First-principles data

LDA gives the La-Ag-Cu-Al compound LaAgCuAl3 (P-6m2, hexagonal) an average volume per atom of 17.9 Å³/atom. r²SCAN with HSE06 band edges predicts that Sr-site Li in barium strontium gold oxide BaSr4Au2O8 (I4/mmm, tetragonal) (remark: further charges may be stable) has a no. of unpaired e⁻ (charge 0) of 1 and a no. of unpaired e⁻ (charge -1) of 0.00. r2SCAN predicts that the Sr-Au-Zn-Ga compound Sr2Au4Zn2Ga (I4/mmm, tetragonal) has a reflectance at 450 nm of 58 %, a reflectance at 550 nm of 53 %, a reflectance at 633 nm of 65 % and a reflectance at 650 nm of 68 %. HSE06 predicts that K2ScH5 (P4/mmm) has a calculated E_g (direct) of 3.694 eV, a Hill shear modulus of 8.65 GPa, a VRH Young's modulus of 21.81 GPa, an elastic tensor component C11 of 30.03 GPa, an elastic tensor component C12 of 2.26 GPa and an elastic tensor component C13 of 5.02 GPa.